When β-GaS is calculated with vdW-DF-cx, the unit-cell volume is 172.8 Å³ and the number of atoms in the cell is 8.